First-principles data

Task: estimate the MACE-MPA-0 (machine-learned potential) result for the Nb-Os-Al compound NbOs₂Al (Fm3̄m).
Answer: volume of the unit cell 240.4 Å³ and number of formula units Z 4

Q: What does HSE06+D3 give for magnesium mercury zinc selenide (MgHgZn₂Se₄) (I4̄)?
A: The volume of the unit cell is 388.6 Å³ and the number of atoms in the cell is 16.

Task: estimate the PET-OMat-S (machine-learned potential) result for hafnium zirconium nitride (HfZr₂N₃) (P2₁/m).
Answer: volume of the unit cell (Z = 2) 143.8 Å³

Q: What does HSE06 give for Hf2SnSb3 (P-4m2)?
A: The volume of the unit cell is 141.7 Å³ and the number of formula units Z is 1.

Task: estimate the PBEsol result for the Li-Zr-Cu-Au compound LiZrCu₃Au (R3m).
Answer: volume of the unit cell (hexagonal axes) 267.1 Å³ and number of atoms in the cell 18

Q: What does PBEsol give for BaMg₂Si₂O₇ (C2/c)?
A: The volume of the unit cell is 1256 Å³ and the number of atoms in the cell is 96.

Q: What does HSE12s give for TiW5Cu2 (P-4m2)?
A: The volume of the unit cell (8 atoms) is 118.8 Å³.

Task: estimate the PBE+D3(BJ) result for W₃MoS₄Se₄ (Cm).
Answer: volume of the unit cell 448.6 Å³, number of atoms in the cell 24 and volume per atom 18.69 Å³

Q: What does PBE+D3(BJ) give for LiH₂N (I4̄)?
A: The volume of the unit cell (32 atoms) is 238.0 Å³.

Task: estimate the r²SCAN result for HfNb2N (P4/nmm).
Answer: volume of the unit cell (Z = 2) 120.7 Å³

Q: What does HSE06 give for Heusler Rh₂MnSn (Fm3̄m)?
A: The volume of the unit cell is 245.1 Å³, the number of atoms in the cell is 16 and the volume per atom is 15.32 Å³.

Q: What does r²SCAN give for ZnIn2SnP4 (I-42m)?
A: The volume of the unit cell (Z = 2) is 386.7 Å³.

Q: What does HSE06 give for the Mn-Pd compound MnPd₂ (C2/m) (remark: not the ground state)?
A: The volume of the unit cell is 184.2 Å³ and the number of atoms in the cell is 12.

Q: What does r²SCAN+rVV10 give for Pb₂ThGe₂O₈ (C2/m)?
A: The volume of the unit cell is 378.0 Å³ and the number of formula units Z is 2.

Q: What does r²SCAN+SOC give for hafnium niobium carbide (Hf₂NbC₃) (P3̄m1)?
A: The volume of the unit cell (Z = 1) is 72.11 Å³ and the volume per atom is 12.02 Å³.

Q: What does r²SCAN give for CaNb2O6 (Pnma)?
A: The volume of the unit cell is 446.8 Å³, the number of formula units Z is 4 and the volume per atom is 12.41 Å³.

Task: estimate the PBEsol result for Nb3VMoC5 (Cm).
Answer: volume of the unit cell (Z = 2) 208.6 Å³ and volume per atom 10.43 Å³

Q: What does r²SCAN give for Ag₃RhBr₂F₆ (C2/m)?
A: The volume of the unit cell is 412.8 Å³ and the number of atoms in the cell is 24.

Task: estimate the r²SCAN+D3(BJ) result for BaSnSeO₆ (P312).
Answer: volume of the unit cell (9 atoms) 132.9 Å³

Task: estimate the MACE-MPA-0 (machine-learned potential) result for disodium tellurate (I4/mmm).
Answer: volume of the unit cell 193.3 Å³ and number of formula units Z 2

Task: estimate the PBEsol result for Ir8Ni (Immm).
Answer: volume of the unit cell 247.0 Å³ and number of formula units Z 2

Task: estimate the r²SCAN result for chromium manganese phosphide (CrMnP₂) (P2₁/m).
Answer: volume of the unit cell 114.9 Å³, number of formula units Z 2 and volume per atom 14.36 Å³

Q: What does PBEsol give for CdSnPAs (R3m)?
A: The volume of the unit cell (hexagonal axes, Z = 3) is 320.1 Å³.

Q: What does r²SCAN give for BeSnPAs (Cc)?
A: The volume of the unit cell is 336.2 Å³ and the number of atoms in the cell is 16.